DFT results

formula & symmetry & method & result \\
\hline
ScMg2In & Amm2, #38 & DFT-r2SCAN & unit cell volume 356.6 Å³; number of formula units Z 4 \\
Rh5ZnIn4 & P4/mmm & DFT-r2SCAN & volume of the conventional unit cell (Z = 1) 158.0 Å³ \\
Cs2CuMnBr6 & P4/nmm, #129 & r2SCAN+U+rVV10 & unit cell volume 599.2 Å³; number of atoms in the cell 20; volume per atom 29.96 Å³ \\
LiZr2O2 & R-3m & DFT-r2SCAN & volume of the unit cell (hexagonal axes) 203.7 Å³; number of atoms in the cell 15 \\
tetragonal perovskite strontium stannate & - & rigid-ion Morse (force field) & unit cell volume (Z = 4) 267.6 Å³ \\
Cu3AsS4 & P-43m, #215 & DFT-PBEsol & cell volume V 144.2 Å³; number of atoms in the cell 8 \\
zirconium dioxide & C2/m, #12 & DFT-r2SCAN & unit cell volume (Z = 6) 268.2 Å³ \\
ThCu2Ge2 & I4/mmm & DFT-r2SCAN & unit cell volume (10 atoms) 175.4 Å³ \\
La2Pd6B & P4/mmm, #123 & DFT-r2SCAN & volume of the conventional unit cell (Z = 1) 158.2 Å³ \\
SnGe3S4 & Pmmm, #47 & DFT (LDA) & conventional cell volume 157.6 Å³; number of formula units Z 1 \\
CuSiP2 & I-42d, #122 & DFT-r2SCAN & volume of the conventional unit cell 283.6 Å³; number of atoms in the cell 16; volume per atom 17.72 Å³ \\
Tc3Si & Fm-3m, #225 & DFT-r2SCAN & volume of the unit cell (Z = 4) 220.0 Å³ \\
Hg2OCl2 & P2_1/c, #14 & r2SCAN+D4 & cell volume V 445.4 Å³; number of formula units Z 4 \\
CuZn2AlS4 & I-42m, #121 & DFT-HSE06 & cell volume (16 atoms) 309.1 Å³ \\
TaSbO5 & P2/m & DFT-PBEsol & volume of the conventional unit cell (Z = 2) 171.8 Å³ \\
MgCu2-type SrAl2 & - & DFT-PBEsol & unit cell volume 551.9 Å³; number of formula units Z 8 \\
La2AgIn3 & Cm, #8 & SG4 & unit-cell volume (Z = 2) 315.5 Å³ \\
ordered Ga0.5Al0.5P & P3m1, #156 & PET-MAD-S 1.6 (machine-learned potential) & volume of the conventional unit cell (4 atoms) 81.74 Å³ \\
V2Co3 & I4/mmm, #139 & PET-OMat-S (machine-learned potential) & unit cell volume (Z = 2) 115.4 Å³ \\
AlNbN2 & R-3m, #166 & DFT-r2SCAN & volume of the conventional unit cell (hexagonal axes) 113.8 Å³; number of atoms in the cell 12; volume per atom 9.481 Å³ \\
TaWNb8 & P-1 & DFT-PBEsol & unit-cell volume (10 atoms) 173.2 Å³ \\
lutetium oxybromide & R-3m, #166 & DFT-r2SCAN & cell volume (hexagonal axes) 370.3 Å³; number of formula units Z 6; volume per atom 20.57 Å³ \\
SrCu2(TeO3)2Cl2 & P21 & r2SCAN+U & unit cell volume 434.2 Å³; number of atoms in the cell 26 \\
ZrAlC2 & P4/mmm, #123 & r2SCAN-L & conventional cell volume 46.74 Å³; number of formula units Z 1 \\